DFT results

According to DFT-r2SCAN, Y₃Cu₈Zn (R3m) has a CIELAB lightness L* of 79, an a* (CIELAB colour) of -1, a b* of 5 and a CIELAB chroma C* of 5.

According to DFT-r2SCAN, Mg₃Pt₂Cu (Cmmm) has a CIELAB lightness L* of 87, an a* (CIELAB colour) of 0.00, a b* of 5 and a CIELAB chroma C* of 5.